Simulation summary

Calculations on S incorporated on the O sublattice in monoclinic Sc2O3 (2a site at (0, 0, 0)) with DD-RSH-CAM (remark: further charges may be stable) yield a transition level (4+/2+) above Ev of 1.48 eV, a transition level (4+/2+) below Ec of 4.95 eV, a transition level (2+/0) above Ev of 2.05 eV and a transition level (2+/0) below Ec of 4.38 eV. With r2SCAN with HSE06 band edges, we obtain for N incorporated on the O sublattice in orthorhombic Rb2Li14Pb3O14 [Immm] (at fractional coordinates (0, 0.19, 0.37), position 8l) (remark: further charges may be stable) a triple donor level (3+/2+) above Ev of 0.78 eV, a triple donor level (3+/2+) below Ec of 2.65 eV, a transition level (2+/0) above Ev of 1.06 eV, a transition level (2+/0) below Ec of 2.36 eV, an acceptor level (0/1−) above Ev of 1.92 eV and an acceptor level (0/1−) below Ec of 1.51 eV. Calculations on Tm incorporated on the Zn sublattice in orthorhombic ZnWO3F2 [Cmcm] with r2SCAN with HSE06 band edges (remark: further charges may be stable; 4f levels left out) yield a donor level (1+/0) above Ev of 4.39 eV and a donor level (1+/0) below Ec of 0.65 eV. With HSE06, we obtain for a Zr–Ca defect pair (Zr_Al–Ca_Al) in corundum (Al2O3) a double donor level (2+/1+) above Ev of 0.32 eV, a double donor level (2+/1+) below Ec of 7.78 eV, a donor level (1+/0) above Ev of 0.68 eV, a donor level (1+/0) below Ec of 7.43 eV, an acceptor level (0/1−) above Ev of 6.57 eV and an acceptor level (0/1−) below Ec of 1.54 eV. Calculations on a vacancy on the S sublattice in tetragonal Bi2O2S [I4/mmm] with HSE06 (remark: further charges may be stable; By its imaginary polar vibration the perfect crystal would distort at 0 K, and these numbers are for the undistorted form) yield a double donor level (2+/1+) above Ev of 1.55 eV, a double donor level (2+/1+) below Ec of 0.00 eV, a donor level (1+/0) above Ev of 1.55 eV and a donor level (1+/0) below Ec of 0.00 eV. With HSE06, we obtain for Mg incorporated on the Pr sublattice in rhombohedral CsPrS2 [R-3m] (remark: 4f levels left out) a transition level (3+/1+) above Ev of 0.74 eV, a transition level (3+/1+) below Ec of 2.26 eV, a transition level (1+/1−) above Ev of 0.98 eV and a transition level (1+/1−) below Ec of 2.02 eV. With HSE06, we obtain for a vacancy on the O sublattice in orthorhombic HTeO3 [Pna21] (4a site at (0.15, 0.84, 0.22)) a transition level (2+/0) above Ev of 0.62 eV and a transition level (2+/0) below Ec of 3.34 eV. With r2SCAN+rVV10 with HSE06 band edges, we obtain for O on S's site in Nb2PS10 [P21212] (site 4c at 0.19 0.72 0.07) a transition level (0/2−) above Ev of 1.28 eV and a transition level (0/2−) below Ec of 1.07 eV. Calculations on Nb incorporated on the Hf sublattice in orthorhombic HfSnO4 [Cmmm] with HSE06 (remark: further charges may be stable) yield a donor level (1+/0) above Ev of 3.25 eV and a donor level (1+/0) below Ec of 0.86 eV. Calculations on Cl in an interstitial position in amorphous SiO2 (site-to-site average) with r2SCAN (remark: the same calculation in HSE06 failed its lab check; a learned potential made the glass) yield a donor level (1+/0) above Ev of 0.72 eV and an acceptor level (0/1−) above Ev of 2.52 eV. With r2SCAN with HSE06 band edges, we obtain for interstitial H in In2Ti2O7 [C2/m] a donor level (1+/0) above Ev of 3.97 eV and a donor level (1+/0) below Ec of 0.90 eV. Calculations on interstitial H in BaZrN2 [P4/nmm] with HSE06 (remark: further charges may be stable) yield a transition level (1+/1−) above Ev of 1.99 eV and a transition level (1+/1−) below Ec of 0.08 eV. Calculations on I incorporated on the Te sublattice in tetragonal ordered Ba0.5Ca0.5Te2 [P4/nbm] with HSE06 yield a donor level (1+/0) above Ev of 0.06 eV, a donor level (1+/0) below Ec of 0.79 eV, an acceptor level (0/1−) above Ev of 0.35 eV and an acceptor level (0/1−) below Ec of 0.51 eV. Calculations on the O self-interstitial in monoclinic Bi2O2Se [C2/c] with r2SCAN+rVV10 with HSE06 band edges yield a transition level (2+/0) above Ev of 0.62 eV, a transition level (2+/0) below Ec of 0.99 eV, a transition level (0/2−) above Ev of 1.14 eV and a transition level (0/2−) below Ec of 0.47 eV. Calculations on a vacancy on the Pt sublattice in tetragonal BaSm2PtO5 [P4/mbm] with HSE06 (remark: 4f levels left out) yield a transition level (0/2−) above Ev of 0.56 eV and a transition level (0/2−) below Ec of 3.33 eV. With r2SCAN with HSE06 band edges, we obtain for Co incorporated on the Mg sublattice in wolframite-type MgMoO4 (remark: further charges may be stable) a triple donor level (3+/2+) above Ev of 0.67 eV, a triple donor level (3+/2+) below Ec of 3.27 eV, a double donor level (2+/1+) above Ev of 0.98 eV, a double donor level (2+/1+) below Ec of 2.97 eV, a donor level (1+/0) above Ev of 1.88 eV and a donor level (1+/0) below Ec of 2.07 eV. With HSE06, we obtain for Li on Sr's site in Ba3SrZn2W2O12 [R3m] a transition level (1+/1−) above Ev of 0.89 eV and a transition level (1+/1−) below Ec of 3.59 eV. Calculations on interstitial H in Sr2SnS4 [Ama2] with HSE06 yield a transition level (1+/1−) above Ev of 2.52 eV and a transition level (1+/1−) below Ec of 1.09 eV. Calculations on a vacancy on the Ge sublattice in monoclinic Sc2GeTe4 [C2/m] with HSE06 yield an acceptor level (0/1−) above Ev of 0.00 eV, an acceptor level (0/1−) below Ec of 0.80 eV, a double acceptor level (1−/2−) above Ev of 0.02 eV and a double acceptor level (1−/2−) below Ec of 0.78 eV. With HSE06, we obtain for O incorporated on the F sublattice in rhombohedral Cs2LiAl3F12 [R-3m] (Wyckoff site 18h, x = 0.13, y = 0.87, z = 0.18) a donor level (1+/0) above Ev of 1.51 eV, a donor level (1+/0) below Ec of 8.11 eV, an acceptor level (0/1−) above Ev of 4.10 eV and an acceptor level (0/1−) below Ec of 5.52 eV. Calculations on antisite Al on the C sublattice in orthorhombic Al4CO4 [Cmc21] with DD-RSH-CAM (remark: further charges may be stable) yield a transition level (3+/1+) above Ev of 3.14 eV, a transition level (3+/1+) below Ec of 3.58 eV, a transition level (1+/1−) above Ev of 4.16 eV and a transition level (1+/1−) below Ec of 2.56 eV. Calculations on N incorporated on the Te sublattice in orthorhombic LaYTe3 [Cmcm] (4c (0, 0.91, 0.25)) with r2SCAN+rVV10 with HSE06 band edges yield an acceptor level (0/1−) above Ev of 0.02 eV and an acceptor level (0/1−) below Ec of 0.55 eV. Calculations on Zr on Tb's site in Rb2TbScTe4 [P2/m] with r2SCAN+rVV10 with HSE06 band edges (remark: 4f levels left out) yield a donor level (1+/0) above Ev of 1.17 eV, a donor level (1+/0) below Ec of 0.55 eV, an acceptor level (0/1−) above Ev of 1.64 eV and an acceptor level (0/1−) below Ec of 0.08 eV. With r2SCAN, we obtain for electrons trapped by the film itself in amorphous GeO2 (mean over sites) (remark: the same calculation in HSE06 failed its lab check; a learned potential made the glass) an acceptor level (0/1−) above Ev of 4.53 eV, a double acceptor level (1−/2−) above Ev of 3.61 eV and a transition level (0/2−) above Ev of 4.07 eV. Calculations on interstitial Ca in CaCu2O4 [I41/a] with HSE06 (remark: further charges may be stable) yield a double donor level (2+/1+) above Ev of 0.99 eV, a double donor level (2+/1+) below Ec of 1.28 eV, a donor level (1+/0) above Ev of 1.37 eV and a donor level (1+/0) below Ec of 0.90 eV. With r2SCAN with HSE06 band edges, we obtain for a vacancy on the Si sublattice in monoclinic Ba3Si4P6 [P21/m] (atomic position 2e: 0.83, 0.25, 0.3) a donor level (1+/0) above Ev of 0.22 eV and a donor level (1+/0) below Ec of 0.86 eV. With r2SCAN with HSE06 band edges, we obtain for a vacancy on the O sublattice in cubic PtIn6Ge2O9 [Fm-3m] (site 4b, x/a = 0.5, y/b = 0.5, z/c = 0.5) (remark: further charges may be stable) a double donor level (2+/1+) above Ev of 1.67 eV, a double donor level (2+/1+) below Ec of 0.88 eV, a donor level (1+/0) above Ev of 1.98 eV and a donor level (1+/0) below Ec of 0.57 eV. With r2SCAN with HSE06 band edges, we obtain for Si incorporated on the Al sublattice in triclinic ordered Ga0.5Al1.5O3 [P-1] (2i site at (0.2, 0.7, 0.18)) (remark: further charges may be stable) a transition level (1+/1−) above Ev of 5.67 eV and a transition level (1+/1−) below Ec of 0.09 eV. With HSE06, we obtain for a vacancy on the Ti sublattice in cubic Li3TlTiS4 [P-43m] (remark: further charges may be stable) a transition level (2+/0) above Ev of 1.63 eV, a transition level (2+/0) below Ec of 1.98 eV, a transition level (0/2−) above Ev of 2.56 eV, a transition level (0/2−) below Ec of 1.04 eV, a transition level (2−/4−) above Ev of 3.50 eV and a transition level (2−/4−) below Ec of 0.10 eV. With HSE06, we obtain for antisite W on the Sr sublattice in monoclinic Ba2SrWO6 [C2/m] a transition level (5+/4+) above Ev of 0.21 eV and a transition level (5+/4+) below Ec of 4.08 eV. Calculations on N incorporated on the S sublattice in tetragonal SiS2 [I-42d] with r2SCAN with HSE06 band edges yield an acceptor level (0/1−) above Ev of 1.06 eV and an acceptor level (0/1−) below Ec of 3.14 eV. Calculations on a vacancy on the F sublattice in tetragonal Rb2NaHoF6 [I4/m] (atomic position 4e: 0, 0, 0.26) with HSE06 (remark: 4f levels left out) yield a donor level (1+/0) above Ev of 7.19 eV, a donor level (1+/0) below Ec of 1.70 eV, an acceptor level (0/1−) above Ev of 8.44 eV and an acceptor level (0/1−) below Ec of 0.45 eV.